First-principles data

Ga2AgAsSe2 (space group I-4m2, No. 119), holes
functional: r2SCAN + SOC
remark: The undoped crystal's own electrons and holes change the coefficient by 10 μV/K or more up to 10¹⁹ per cm³ at 600 K and up to 10¹⁹ at 900 K, and the second set's often at heavier doping and lower temperature too. Those values, of which some even have their sign reversed, hang on the gap, and on giving electrons and holes the same relaxation time. r2SCAN usually makes a gap too narrow. HSE06 gives these bands a gap of 0.84 eV
thermoelectric power at 900 K and a carrier density of 1e+18 cm⁻³: -135 μV K⁻¹
thermoelectric power at 900 K and a carrier density of 1e+19 cm⁻³: 178 μV K⁻¹
thermoelectric power at 900 K and a carrier density of 1e+20 cm⁻³: 313 μV K⁻¹
thermoelectric power at 900 K and a carrier density of 1e+21 cm⁻³: 154 μV K⁻¹